| formula | space group | method | result |
|---|---|---|---|
| Y2Rh6B | Fm-3m | DFT-r2SCAN | unscreened plasma energy of free electrons 5.34 eV; lowest plasmon 11.81 eV; sunlight absorbed by an opaque piece 39 %; daylight through a 10 nm film 26 %; mean interband ε2 from 800 to 2500 nm 39 |
| InRhCoZr | F-43m | DFT-r2SCAN | unscreened plasma energy of free electrons 3.33 eV; lowest plasmon 14.02 eV; sunlight absorbed by an opaque piece 51 %; daylight through a 10 nm film 21 %; mean interband ε2 from 800 to 2500 nm 21 |
| Pd4Pt3Ga | C2/m | DFT-r2SCAN | unscreened plasma energy of free electrons 3.97 eV; least unscreened plasma energy over polarisations 3.50 eV; plasmonic quality −ε1/ε2 at 633 nm 0.64; sunlight absorbed by an opaque piece 29 %; daylight through a 10 nm film 21 %; width of hyperbolic range 0.00 eV |
| InZr3Hf2 | Pmc21 | DFT-r2SCAN | unscreened plasma energy of free electrons 2.17 eV; least unscreened plasma energy over polarisations 1.92 eV; lowest plasmon 15.76 eV; plasmonic quality −ε1/ε2 at 633 nm 0.04; sunlight absorbed by an opaque piece 40 %; daylight through a 10 nm film 19 % |
| Al5Pd2 | C2/c | DFT-r2SCAN | unscreened plasma energy of free electrons 4.49 eV; least unscreened plasma energy over polarisations 3.91 eV; lowest plasmon 16.67 eV; sunlight absorbed by an opaque piece 40 %; daylight through a 10 nm film 17 %; width of hyperbolic range 0.00 eV |
| In2LaGe | P4/mmm | DFT-r2SCAN | unscreened plasma energy of free electrons 6.16 eV; least unscreened plasma energy over polarisations 6.07 eV; lowest plasmon 12.88 eV; plasmonic quality −ε1/ε2 at 633 nm 0.79; sunlight absorbed by an opaque piece 27 %; daylight through a 10 nm film 22 % |
| CuNi3Si6 | R-3m | DFT-r2SCAN | unscreened plasma energy of free electrons 5.60 eV; least unscreened plasma energy over polarisations 3.13 eV; lowest plasmon 19.54 eV; sunlight absorbed by an opaque piece 44 %; daylight through a 10 nm film 25 %; width of hyperbolic range 0.00 eV |
| Pd5ZrSb | P4/mmm | DFT-r2SCAN | unscreened plasma energy of free electrons 2.47 eV; least unscreened plasma energy over polarisations 2.13 eV; sunlight absorbed by an opaque piece 41 %; daylight through a 10 nm film 13 %; width of hyperbolic range 0.00 eV; mean interband ε2 from 800 to 2500 nm 36 |
| In2PdMg | Cmcm | DFT-r2SCAN | unscreened plasma energy of free electrons 5.98 eV; least unscreened plasma energy over polarisations 5.74 eV; lowest plasmon 11.61 eV; plasmonic quality −ε1/ε2 at 633 nm 0.29; sunlight absorbed by an opaque piece 32 %; daylight through a 10 nm film 17 % |
| Er2Ni2In | Cmmm | DFT-r2SCAN | unscreened plasma energy of free electrons 4.58 eV; least unscreened plasma energy over polarisations 2.80 eV; lowest plasmon 12.80 eV; plasmonic quality −ε1/ε2 at 633 nm 0.39; sunlight absorbed by an opaque piece 40 %; daylight through a 10 nm film 31 % |
| Ag2Au5Ga | Pbam | DFT-r2SCAN | unscreened plasma energy of free electrons 6.47 eV; least unscreened plasma energy over polarisations 5.63 eV; plasmonic quality −ε1/ε2 at 633 nm 1.7; sunlight absorbed by an opaque piece 21 %; daylight through a 10 nm film 38 %; width of hyperbolic range 0.00 eV |
| AlV8Ta3 | R3m | DFT-r2SCAN | unscreened plasma energy of free electrons 2.73 eV; least unscreened plasma energy over polarisations 2.52 eV; lowest plasmon 20.20 eV; sunlight absorbed by an opaque piece 38 %; daylight through a 10 nm film 14 %; width of hyperbolic range 0.00 eV |
| ZrRhAg2 | I4/mmm | DFT-r2SCAN | unscreened plasma energy of free electrons 4.41 eV; least unscreened plasma energy over polarisations 3.03 eV; lowest plasmon 11.26 eV; sunlight absorbed by an opaque piece 48 %; daylight through a 10 nm film 15 %; width of hyperbolic range 0.00 eV |
| Zn2Cu6Ge | P-1 | DFT-r2SCAN | unscreened plasma energy of free electrons 7.30 eV; least unscreened plasma energy over polarisations 7.12 eV; lowest plasmon 14.93 eV; plasmonic quality −ε1/ε2 at 633 nm 1.3; sunlight absorbed by an opaque piece 22 %; daylight through a 10 nm film 30 % |
| Nb2Ir2In | P4/mbm | DFT-r2SCAN | unscreened plasma energy of free electrons 3.91 eV; least unscreened plasma energy over polarisations 3.71 eV; lowest plasmon 14.43 eV; sunlight absorbed by an opaque piece 42 %; daylight through a 10 nm film 15 %; width of hyperbolic range 0.00 eV |
| IrCo3 | Pmmm | DFT-r2SCAN | unscreened plasma energy of free electrons 6.33 eV; least unscreened plasma energy over polarisations 5.86 eV; lowest plasmon 20.93 eV; plasmonic quality −ε1/ε2 at 633 nm 0.32; sunlight absorbed by an opaque piece 31 %; daylight through a 10 nm film 18 % |